DFT results

a dielectric-dependent hybrid with spin–orbit coupling predicts that β-AlIn0.25Ga0.75O3/β-Ga2O3 on β-Ga2O3(−201) has an electron barrier from the first layer into the second of -0.657 eV, a computed first layer's gap of 5.75 eV and a computed second layer's gap of 5.05 eV. r²SCAN with HSE06 band edges gives S_{Sn} in Ga4SnS7 (space group Pc) (growth conditions giving the lowest defect formation energy) a formation energy with Fermi level at valence band top (charge +2) of 1.53 eV, a formation energy with Fermi level at valence band top (charge +1) of 1.55 eV, a formation energy with Fermi level at valence band top (charge 0) of 1.92 eV, a formation energy with Fermi level at valence band top (charge -1) of 3.70 eV and a formation energy with Fermi level at valence band top (charge -2) of 5.09 eV. r2SCAN gives Ca5ZnGa2 (space group I4/mcm) a field gradient Vzz (Ga) of -5.88 ×10²¹ V/m², a quadrupole coupling size (Ga) of 24.3 MHz and a highest NQR line (Ga) of 12.3 MHz. r²SCAN+U predicts that ZnMnF4 (space group P21/c) has a Neel temperature of 22 K, a mean field temperature of 36 K, a Curie Weiss temperature of -35 K, a magnon bandwidth of 3.8 meV, a fastest magnon speed of 1.6 km/s and a slowest magnon speed of 0.67 km/s. Experimentally, Mn0.5Zn0.5F2 (alloy, P42/mnm) has a Néel temperature of 21 K (single crystal, neutron scattering). Experimentally, Mn0.5Zn0.5F2 (alloy, rutile, P42/mnm) has a Curie-Weiss temperature of -49.5 K (Curie-Weiss fit 76-295 K, magnetic susceptibility). RPA+ on HSE06's orbitals gives Mn_{i} diffusion in diamond-cubic carbon (singly positive) a migration barrier (in all three dimensions) of 2.02 eV. r²SCAN+rVV10 gives Pb(XeF2)3(PF6)2 (space group C2/m) an electrons per atom (filled shells, Xe 5p) of 4.6, a band centre from the valence band top (filled shells, Xe 5p) of -2.09 eV, an electrons per atom (filled shells, F 2p) of 5.5 and a band centre from the valence band top (filled shells, F 2p) of -2.77 eV. r2SCAN predicts that ScPd6Si4 (space group P-6m2) has a formation energy of -0.76 eV/atom. r²SCAN+rVV10 predicts that paraelectric antimony sulphoiodide (space group Pnma) has a mean Bader charge (Sb) of 1.21 e, a mean Bader charge (S) of -0.81 e and a mean Bader charge (I) of -0.40 e.